Computed values

| formula | space group | system | functional | result |
|---|---|---|---|---|
| Ti$_3$GeO$_8$ | C222, no. 21 | - | r2SCAN | thermal expansion coefficient along the a axis at 300 K 3.5 ×10⁻⁶ K⁻¹; thermal expansion coefficient along the b axis at 300 K 6.8 ×10⁻⁶ K⁻¹; linear thermal expansion coefficient along the c axis at 300 K 4.1 ×10⁻⁶ K⁻¹ |
| TiP-type HfAs | P6$_3$/mmc, no. 194 | - | phonons alone in r2SCAN, at 300 K | r2SCAN electron mean free path at 300 K 7.8 nm |
| scheelite-type lutetium vanadate | - | (001) slab, terminated by 2 O, with LuV beneath, from the bulk band edges | HSE06 | CBM depth below vacuum 4.3 eV |
| Pb$_{0.867}$Sn$_{0.133}$Se | Fm-3m, no. 225 | disordered solid solution | r2SCAN+rVV10 | ΔE$_{mix}$ 2.0 meV/atom; regular solution parameter Ω 0.035 eV per shared site; density 7.94 g/cm³; excess volume relative to Vegard's law 0.1 % |